DFT results

melt-quenched amorphous Ga₀.₀₈Ge₀.₂₅Te₀.₆₇
functional: r²SCAN+rVV10
remark: a learned potential made the glass
phonon contribution to the entropy at room temperature: 5.60 k_B per atom
zero-point energy: 20.5 meV per atom

melt-quenched amorphous Ta₀.₆Nb₀.₂₃La₀.₁₇O₂.₃₃
functional: r²SCAN+rVV10
remark: a learned potential made the glass
phonon contribution to the entropy at room temperature: 2.55 k_B per atom
zero-point energy: 69.0 meV per atom

amorphous Zr65Ta35 oxide
functional: r²SCAN+rVV10
remark: a learned potential made the glass
phonon contribution to the entropy at room temperature: 2.31 k_B per atom
zero-point energy: 69.7 meV per atom

a-Co₀.₈₁B₀.₁₉
functional: r²SCAN
remark: a learned potential made the glass
phonon contribution to the entropy at room temperature: 3.04 k_B per atom
zero-point energy: 47.7 meV per atom

melt-quenched amorphous Ge₀.₂As₀.₂Te₀.₂₇Se₀.₃₃
functional: r²SCAN+rVV10
remark: a learned potential made the glass
phonon contribution to the entropy at room temperature: 5.12 k_B per atom
zero-point energy: 25.1 meV per atom

melt-quenched amorphous La₀.₂₇Te₀.₇₃O₁.₈₇
functional: r²SCAN+rVV10
remark: a learned potential made the glass
phonon contribution to the entropy at room temperature: 3.05 k_B per atom
zero-point energy: 58.7 meV per atom

melt-quenched amorphous Zr₀.₃₅Te₀.₆₅O₂
functional: r²SCAN+rVV10
remark: a learned potential made the glass
phonon contribution to the entropy at room temperature: 2.69 k_B per atom
zero-point energy: 63.9 meV per atom

melt-quenched amorphous Ge₀.₃₅Te₀.₂₉Se₀.₃₆
functional: r²SCAN+rVV10
remark: a learned potential made the glass
phonon contribution to the entropy at room temperature: 5.14 k_B per atom
zero-point energy: 24.9 meV per atom

melt-quenched amorphous Sn₀.₀₈Ge₀.₃₉Te₀.₅₃
functional: r²SCAN+rVV10
remark: a learned potential made the glass
phonon contribution to the entropy at room temperature: 5.60 k_B per atom
zero-point energy: 20.1 meV per atom

amorphous Sn45Zn28Ga19In8 oxide
functional: r²SCAN+rVV10
remark: a learned potential made the glass
phonon contribution to the entropy at room temperature: 2.49 k_B per atom
zero-point energy: 65.9 meV per atom

melt-quenched amorphous Ge₀.₁₅As₀.₁Te₀.₄₆Se₀.₂₉
functional: r²SCAN+rVV10
remark: a learned potential made the glass
phonon contribution to the entropy at room temperature: 5.46 k_B per atom
zero-point energy: 22.7 meV per atom

melt-quenched amorphous Se-Si (10 at.% Si, balance Se)
functional: r²SCAN+rVV10
remark: a learned potential made the glass
phonon contribution to the entropy at room temperature: 5.05 k_B per atom
zero-point energy: 28.8 meV per atom